HSE06 gives a (001) slab of Ba2GeS4 [Pnma] (top layer Ba, then 2 S, from the bulk band edges) a surface ionization potential (IP) of 5.15 eV.
HSE06 gives a (010) slab of BaSrTiSe4 [P21/m] (top layer Se, then BaSrTiSe2, from the bulk band edges) a surface ionization potential (IP) of 6.22 eV.
r2SCAN gives the (10-10) surface of Y2AgCuO4 [P-6m2] (ending in CuO2 over 2 Y, from the bulk band edges) a surface ionization potential (IP) of 4.99 eV.
r2SCAN+rVV10 gives the (001) surface of C10H12Br10S8 [P-1] (ending in H over H and C, from the bulk band edges) a surface ionization potential (IP) of 5.11 eV.